Calculations on TlAtCl<sub>4</sub> (space group Fddd) with r2SCAN+rVV10 shifted to the HSE06 gap yield an onset of direct absorption at 1 per μm of 2.99 eV, a calculated onset above band gap of 0.38 eV, an onset of direct absorption at 10 per μm of 4.07 eV, a direct absorption at 589 nm of 0.00 per μm and an efficiency of an ideal solar cell 0.5 μm thick by direct absorption of 3.8 %.
Calculations on NaCuO<sub>2</sub> (space group C2/m) (at 600 K) with r2SCAN meta-GGA yield a frequency below which heat is carried (50%) of 121 cm-1 and a frequency below which heat is carried (90%) of 294 cm-1.
With r2SCAN meta-GGA, we obtain for scheelite-type DyVO<sub>4</sub> a strongest infrared line of 750 cm-1, a strongest infrared line's intensity of 3384 km/mol, a total infrared intensity of 6192 km/mol and a highest polar longitudinal frequency of 920 cm-1.
Calculations on MoTa<sub>2</sub>W<sub>3</sub> (space group Amm2) with r2SCAN meta-GGA yield a density of states within about 0.2 eV of the Fermi level of 0.426 states/eV per atom, a Drude plasma energy (mean over directions) of 7.063 eV and a resistivity times mean free path, ρλ (mean over directions) of 8.994 10⁻¹⁶ Ω m².
With HSE06 hybrid DFT, we obtain for BiCuMgS<sub>3</sub> (space group P2<sub>1</sub>/m) a calculated band gap of 1.31 eV.
With r2SCAN meta-GGA, we obtain for S substituting for Sb at the InAs/GaSb(001) heterointerface (1.33×10¹⁴ per cm²) an energy relative to the main interface site (in place of Sb, in the interior of GaSb) of 0.32 eV, an energy relative to the main interface site (in place of Sb, in the seventh atomic layer of GaSb) of 0.31 eV, an energy relative to the main interface site (in place of Sb, in the third atomic layer of GaSb) of 0.29 eV and an energy relative to the main interface site (in place of Sb, in the first atomic layer of GaSb) of 0.00 eV.
Calculations on AlIrI2Br4 (space group C2/c) with HSE06 hybrid DFT yield a calculated least direct gap of 3.07 eV and a calculated band gap with spin-orbit coupling of 2.76 eV.
Calculations on Sr<sub>3</sub>(AsO<sub>4</sub>)<sub>2</sub> (space group P2<sub>1</sub>/c) with r2SCAN meta-GGA yield a mean Bader charge (Sr) of 1.68 e, a mean Bader charge (As) of 2.80 e and a mean Bader charge (O) of -1.33 e.
Calculations on the (101) surface of RuO2 (space group P42/mnm) (ending in O over Ru) with r2SCAN meta-GGA yield a tensile surface stress averaged over directions of 0.7 N/m.
With r2SCAN+rVV10, we obtain for Sb2AsS2 (space group C2/m) a lattice constant a of 10.89 Å, a lattice constant b of 3.950 Å and a lattice constant c of 12.54 Å.
With r2SCAN+rVV10, we obtain for NaLi<sub>2</sub>TaSe<sub>4</sub> (space group P-42m) an energy above hull of 66 meV/atom, a cohesive energy of 4.05 eV/atom, a density of 3.27 g/cm³ and a formation energy with spin-orbit coupling of -1.108 eV/atom.
Calculations on BaSr<sub>2</sub>PbCl<sub>8</sub> (space group Pmmm) with r2SCAN shifted to the HSE06 gap + SOC yield a refractive index at long wavelengths of 1.82, an electronic permittivity of 3.31, a refractive index at 589 nm of 1.86, a birefringence at long wavelengths of 0.008, a birefringence at 589 nm of 0.009 and a Abbe number of 28.